Calculations on Y2CoCuC [#123] with r²SCAN yield an abs. cross section per particle volume (small sphere in water, 400–700 nm) of 17 μm²/μm³ and an abs. cross section per particle volume (small sphere in water, 700–1350 nm) of 8.3 μm²/μm³.
With r2SCAN+rVV10, we obtain for Ba10Bi4O3 [#139] an abs. cross section per particle volume (small sphere in water, 400–700 nm) of 10 μm²/μm³ and an abs. cross section per particle volume (small sphere in water, 700–1350 nm) of 10 μm²/μm³.
Calculations on La2Pd9Ag [#123] with r²SCAN yield an abs. cross section per particle volume (small sphere in water, 400–700 nm) of 13 μm²/μm³ and an abs. cross section per particle volume (small sphere in water, 700–1350 nm) of 6.1 μm²/μm³.
With r²SCAN, we obtain for Ta2Ru5As [#55] an abs. cross section per particle volume (small sphere in water, 400–700 nm) of 5.9 μm²/μm³ and an abs. cross section per particle volume (small sphere in water, 700–1350 nm) of 3.0 μm²/μm³.
With r²SCAN, we obtain for YRh2PdGa4 [#166] an abs. cross section per particle volume (small sphere in water, 400–700 nm) of 21 μm²/μm³ and an abs. cross section per particle volume (small sphere in water, 700–1350 nm) of 5.8 μm²/μm³.
Calculations on LaCr2P2 [I4/mmm] with r²SCAN yield an abs. cross section per particle volume (small sphere in water, 400–700 nm) of 16 μm²/μm³ and an abs. cross section per particle volume (small sphere in water, 700–1350 nm) of 6.3 μm²/μm³.
With r²SCAN, we obtain for BaAu2InGe [P4/nmm] an abs. cross section per particle volume (small sphere in water, 400–700 nm) of 21 μm²/μm³ and an abs. cross section per particle volume (small sphere in water, 700–1350 nm) of 6.7 μm²/μm³.
Calculations on LaAl2 [Imma] with r²SCAN yield an abs. cross section per particle volume (small sphere in water, 400–700 nm) of 12 μm²/μm³ and an abs. cross section per particle volume (small sphere in water, 700–1350 nm) of 4.3 μm²/μm³.